{"formula": "Ga2 S4 Zn1", "sg": "#111", "xc": "r2SCAN", "conventional cell volume [Å³]": 145.1, "number of atoms in the cell": 7}
{"formula": "Mo1 Ru2", "sg": "#139", "xc": "PET-MAD-S 1.6 (machine-learned potential)", "volume of the conventional unit cell [Å³]": 85.66, "number of formula units Z": 2}
{"formula": "corundum-type V2O3", "xc": "r2SCAN", "volume of the conventional unit cell (hexagonal axes) [Å³]": 301.7, "number of formula units Z": 6}
{"formula": "F2 Lu1 Se2 Y1", "sg": "#166", "xc": "r2SCAN+D3(BJ)", "volume of the unit cell (hexagonal axes) [Å³]": 365.5, "number of formula units Z": 3}
{"formula": "Fe2MnNi5", "sg": "Pmmm", "xc": "SevenNet-0 (machine-learned potential)", "cell volume (8 atoms) [Å³]": 89.68}
{"formula": "LaCuOSe", "sg": "P4/nmm", "xc": "PBEsol", "conventional cell volume (8 atoms) [Å³]": 139.4}
{"formula": "S6 Sc2 Ta1", "sg": "#12", "xc": "r2SCAN+D4", "unit cell volume [Å³]": 394.0, "number of atoms in the cell": 18}
{"formula": "I4 In1 Li1 Na2", "sg": "#139", "xc": "r2SCAN", "unit cell volume (Z = 2) [Å³]": 559.9}
{"formula": "Se1 Sn2 Te1", "sg": "#123", "xc": "PET-MAD-S 1.6 (machine-learned potential)", "unit cell volume [Å³]": 120.4, "number of formula units Z": 1}
{"formula": "clinocervantite (SbO2)", "xc": "LAK", "cell volume (24 atoms) [Å³]": 315.6, "volume per atom [Å³]": 13.15}
{"formula": "As2 Ga6 N3 Sb1", "sg": "#8", "xc": "PBEsol", "unit cell volume (Z = 2) [Å³]": 410.7}
{"formula": "Bi1 Li1 Rb2", "sg": "#63", "xc": "HSE06", "unit cell volume (16 atoms) [Å³]": 666.2}
{"formula": "Mg2 Pb4 S3 Se3", "sg": "#8", "xc": "MACE-MPA-0 (machine-learned potential)", "cell volume V [Å³]": 612.2, "number of formula units Z": 2}
{"formula": "Ni2 Rb1 Se2", "sg": "#139", "xc": "r2SCAN", "unit cell volume [Å³]": 212.9, "number of atoms in the cell": 10, "volume per atom [Å³]": 21.29}
{"formula": "C2 P1 Ti3", "sg": "#194", "xc": "r2SCAN", "volume of the conventional unit cell [Å³]": 141.0, "number of atoms in the cell": 12}
{"formula": "Ga4Te3Se3", "sg": "P1", "xc": "HSE06", "volume of the conventional unit cell [Å³]": 291.4, "number of formula units Z": 1}
{"formula": "Ge1 Rh1 Zr1", "sg": "#62", "xc": "r2SCAN", "unit cell volume [Å³]": 200.5, "number of atoms in the cell": 12, "volume per atom [Å³]": 16.71}
{"formula": "antifluorite Na2O", "xc": "HSE06+D3", "volume of the conventional unit cell (12 atoms) [Å³]": 155.5}
{"formula": "Au2 Mg1 O4", "sg": "#88", "xc": "PBEsol", "conventional cell volume (Z = 4) [Å³]": 328.2}
{"formula": "Cs2 P2 Pd3", "sg": "#164", "xc": "r2SCAN+rVV10", "unit cell volume (Z = 1) [Å³]": 234.1}
{"formula": "Sc2CuInO5", "sg": "P3m1", "xc": "r2SCAN+rVV10", "unit cell volume (9 atoms) [Å³]": 109.4}
{"formula": "Br6 Cu2 Sb1", "sg": "#12", "xc": "r2SCAN+rVV10", "volume of the unit cell (Z = 2) [Å³]": 524.2}
{"formula": "Pd1 Sn3 Sr1", "sg": "#107", "xc": "r2SCAN", "conventional cell volume [Å³]": 263.4, "number of atoms in the cell": 10}
{"formula": "rutile VO2", "xc": "TPSS", "conventional cell volume [Å³]": 59.01, "number of formula units Z": 2, "volume per atom [Å³]": 9.835}
{"formula": "C1 Si1", "sg": "#8", "xc": "GFN1-xTB (tight binding)", "unit cell volume (20 atoms) [Å³]": 229.5}
{"formula": "C2 Ge2 Mo3 Ti1", "sg": "#156", "xc": "PBEsol", "cell volume V [Å³]": 104.0, "number of formula units Z": 1}
{"formula": "Ba1 S4 Zn3", "sg": "#119", "xc": "r2SCAN", "unit cell volume [Å³]": 345.9, "number of formula units Z": 2}
{"formula": "Mg4ZnSe5", "sg": "R-3m", "xc": "PBEsol", "unit cell volume (hexagonal axes) [Å³]": 595.4, "number of atoms in the cell": 30}
{"formula": "Al9 Ni2 Sr1", "sg": "#191", "xc": "r2SCAN", "volume of the conventional unit cell (Z = 1) [Å³]": 209.5, "volume per atom [Å³]": 17.46}
{"formula": "Br1 Cl1 Cs1 Li1", "sg": "#129", "xc": "r2SCAN+rVV10", "unit cell volume [Å³]": 237.5, "number of formula units Z": 2, "volume per atom [Å³]": 29.69}
{"formula": "ZrSi5Ge5C", "sg": "Cm", "xc": "PET-OMAD-S (machine-learned potential)", "volume of the unit cell [Å³]": 481.6, "number of atoms in the cell": 24}
{"formula": "Cr2 La1 P2", "sg": "#139", "xc": "PET-OMat-S (machine-learned potential)", "volume of the conventional unit cell [Å³]": 174.0, "number of formula units Z": 2}